First-principles data

CdI2-type PdTe2(0001)/hexagonal YGa2(11-20) junction by r2SCAN+rVV10 -> work of separation 1.73 J/m², shortest distance across 2.60 Å, contact potential 0.43 eV
Cu(001) in contact with ZrO2(001) (tetragonal zirconia type) by r2SCAN+rVV10 (remark: this method failed a lab check: a work of adhesion's change between two substrates) -> work of separation 1.03 J/m², work of adhesion (at most twice the metal's surface energy) 1.03 J/m², contact angle 119 degrees; vs experimental value: Cu on ZrO2: work of adhesion = 0.65 J/m² (liquid metal)
cubic Ni3Ge(111)/fcc Cu(111) junction by r2SCAN+rVV10 -> work of separation 3.82 J/m², shortest distance across 2.50 Å, contact potential 0.0738 eV
cubic V3Sn(100)/cubic CsPbCl3(100) junction by r2SCAN+rVV10 (remark: this method failed a lab check: work of separation) -> work of separation 1.47 J/m²
F-43m LiAlSi(100) on I4/mmm Sr2TiO4(001) by r2SCAN+rVV10 -> work of separation 1.49 J/m², shortest distance across 1.77 Å, interface dipole 2.14 eV
cubic CoSi2(111)/tetragonal CuGaSe2(101) junction by r2SCAN+rVV10 (remark: this method failed a lab check: work of separation) -> work of separation 1.25 J/m²
Fm-3m Pd(110) on P213 RhSi(110) by r2SCAN+rVV10 -> work of separation 4.19 J/m², shortest distance across 2.32 Å, contact potential -0.17 eV
rhombohedral CrCl3(0001)/monoclinic MnPS3(001) junction by r2SCAN+rVV10 -> work of separation 0.245 J/m², shortest distance across 3.70 Å, interface dipole -0.0204 eV
3C-Ag(111)/rhombohedral Ba3As2O8(0001) junction by r2SCAN+rVV10 (remark: this method failed a lab check: work of separation) -> work of separation 0.444 J/m²
cubic ScS(100)/orthorhombic Cs2S3(010) junction by r2SCAN+rVV10 (remark: this method failed a lab check: work of separation) -> work of separation 0.64 J/m²
orthorhombic WP2(111)/cubic AlAs(110) junction by r2SCAN+rVV10 (remark: this method failed a lab check: work of separation) -> work of separation 1.26 J/m²
orthorhombic HfSi2(010)/D0a Cu3Al(001) junction by r2SCAN+rVV10 -> work of separation 3.12 J/m², shortest distance across 2.30 Å, contact potential -0.55 eV
orthorhombic SnWO4(010)/monoclinic NiWO4(120) junction by r2SCAN+rVV10 -> work of separation 0.75 J/m², shortest distance across 1.92 Å
Au(111) on Al2SiO5(101) (andalusite structure) by r2SCAN+rVV10 (remark: this method failed a lab check: a work of adhesion's change between two substrates) -> work of separation 0.48 J/m², work of adhesion (at most twice the metal's surface energy) 0.48 J/m², contact angle 127 degrees
cubic SrSe(100)/orthorhombic Cu3AsS4(110) junction by r2SCAN+rVV10 -> work of separation 0.372 J/m², shortest distance across 2.47 Å, interface dipole -0.908 eV
trigonal TiTe2(0001)/rhombohedral RbIO3(11-20) junction by r2SCAN+rVV10 (remark: this method failed a lab check: work of separation) -> work of separation 0.24 J/m²
monoclinic TaAs2(100)/rhombohedral SrUO4(01-12) junction by r2SCAN+rVV10 (remark: this method failed a lab check: work of separation) -> work of separation 1.34 J/m²
cubic Rb2TeCl6(110)/cubic Lu2Ti2O7(110) junction by r2SCAN+rVV10 -> work of separation 0.577 J/m², shortest distance across 2.71 Å, interface dipole 0.364 eV
Fd-3m SrPd2(111) on Pm-3m ZrIr3(111) by r2SCAN+rVV10 -> work of separation 3.14 J/m², shortest distance across 2.68 Å, contact potential -1.92 eV
Fd-3m YNi2(111) on Fm-3m Au(111) by r2SCAN+rVV10 -> work of separation 3.36 J/m², shortest distance across 2.58 Å, contact potential -2.58 eV
corundum-type Mg4Nb2O9(0001)/trigonal HfSe2(0001) junction by r2SCAN+rVV10 -> work of separation 0.40 J/m², shortest distance across 2.77 Å, interface dipole -0.40 eV
F-43m ZnS(110) on I4/mmm Ba2ZnN2(001) by r2SCAN+rVV10 -> work of separation 0.65 J/m², shortest distance across 1.83 Å, interface dipole 1.58 eV
hexagonal CdSe(11-20)/SiO2(100) (I-42d) junction, lattice match 2 by r2SCAN+rVV10 -> work of separation 0.310 J/m², shortest distance across 2.19 Å, interface dipole -0.318 eV
3C-Ag(111)/γ-KNO3(11-20) junction by r2SCAN+rVV10 (remark: this method failed a lab check: work of separation) -> work of separation 0.315 J/m²